Computed values

crystal & symmetry & functional & result \\
\hline
Al4 Co1 Pt3 & R3, #146 & PET-OMat-S (machine-learned potential) & unit-cell volume (hexagonal axes) 341.0 Å³; number of atoms in the cell 24 \\
C16H12FIO3S & P-1 & r²SCAN+rVV10 & unit cell volume (68 atoms) 731.7 Å³ \\
Hf5Zr5Pt6 & Amm2 & DFT (PBEsol) & cell volume 609.1 Å³; number of formula units Z 2; volume per atom 19.03 Å³ \\
α-NaFeO2-type LiNiO2 & - & MACE-MPA-0 (machine-learned potential) & volume of the conventional unit cell (hexagonal axes) 104.5 Å³; number of formula units Z 3 \\
Al1 In1 P2 & P3m1, #156 & r2SCAN meta-GGA & volume of the conventional unit cell (8 atoms) 184.1 Å³ \\
Al1 Bi1 Cd1 Te1 & Cm, #8 & r²SCAN+D3(BJ)-ATM & cell volume 265.0 Å³; number of atoms in the cell 8; volume per atom 33.13 Å³ \\
Si2 Sr1 Ti2 & P-3m1, #164 & PET-OMat-S (machine-learned potential) & conventional cell volume (Z = 1) 120.1 Å³ \\
In2Hf2O7 & C2/m & AM05 & unit cell volume 333.7 Å³; number of formula units Z 2; volume per atom 15.17 Å³ \\
In5 Lu6 O18 Sc1 & Cm, #8 & r²SCANh & unit cell volume 801.6 Å³; number of atoms in the cell 60 \\
GaSb & Pmmn & PET-OMat-S (machine-learned potential) & unit cell volume (Z = 2) 96.55 Å³; volume per atom 24.14 Å³ \\
Cr1 Nb9 & P4/mmm, #123 & DFT (PBEsol) & cell volume V (Z = 1) 168.1 Å³; volume per atom 16.81 Å³ \\
As4 Zr3 & I-43d, #220 & PET-OMat-S (machine-learned potential) & conventional cell volume (Z = 4) 549.7 Å³ \\
Al1 Mn2 O6 & P-31m, #162 & r2SCAN meta-GGA & unit-cell volume (9 atoms) 80.60 Å³ \\
La1 N1 Ni1 Si1 & P4/nmm, #129 & DFT-LDA & unit-cell volume (8 atoms) 116.9 Å³; volume per atom 14.61 Å³ \\
fcc La & Fm-3m, #225 & DFT (PBE) & conventional cell volume (4 atoms) 148.3 Å³ \\
Bi12SiO20 & I23 & rev-vdW-DF2 & cell volume V 1044 Å³; number of atoms in the cell 66 \\
FeB-type TiSi & Pnma & TPSS & cell volume V (8 atoms) 117.0 Å³; volume per atom 14.62 Å³ \\
CuSi & Pm-3m & DFT (PBEsol) & volume of the unit cell 26.18 Å³; number of atoms in the cell 2 \\
Ag2 Ge1 Hg1 S3 Se1 & Cm, #8 & PET-OMat-S+D3(BJ) (machine-learned potential) & conventional cell volume 375.8 Å³; number of atoms in the cell 16 \\
Ga2 In1 P3 & P3m1, #156 & GFN1-xTB (tight binding) & cell volume V (6 atoms) 140.7 Å³; volume per atom 23.45 Å³ \\
AgIn2 & Fm-3m & PET-OMat-S (machine-learned potential) & cell volume (Z = 4) 303.7 Å³ \\
O3 P1 Rb1 & R3m, #160 & HSE06 hybrid DFT & unit cell volume (hexagonal axes) 930.2 Å³; number of atoms in the cell 45; volume per atom 20.67 Å³ \\
tetragonal CaTiO3 perovskite & - & MACE-MPA-0 (machine-learned potential) & volume of the conventional unit cell 230.4 Å³; number of formula units Z 4 \\
MgTeSe & Pmn21 & optB86b-vdW & volume of the conventional unit cell (Z = 2) 159.2 Å³; volume per atom 26.54 Å³ \\